First-principles data

NiPd4 (space group I4/m) | r2SCAN meta-GGA | B0 178 GPa
Ir3ZnB2 (space group Pmma) | r2SCAN meta-GGA | B0 247 GPa
Ti4Pd (space group I4/mmm) | r2SCAN meta-GGA | B0 126 GPa
CaPt5 (space group P6/mmm) | r2SCAN meta-GGA | B0 186 GPa
Ta4WRu3 (space group P4/mmm) | HSE06 hybrid DFT | B0 275 GPa
Hf2ZrPdCu2Al3 (space group Amm2) | r2SCAN meta-GGA | B0 144 GPa
HgCdO2 (space group Pmma) | r2SCAN+rVV10 | B0 116 GPa
InAlS2 (space group Cm) | DFT-LDA | B0 31 GPa
La8GeSb5 (space group I-4) | r2SCAN+rVV10 | B0 58 GPa
Cu4Zn8Sn (space group I4/mmm) | r2SCAN meta-GGA | B0 102 GPa
TiAgGe2 (space group P4/nmm), using the HfAgGe2 cell parameters | r2SCAN meta-GGA | B0 82 GPa
TaW3 (space group Immm) | r2SCAN meta-GGA | B0 290 GPa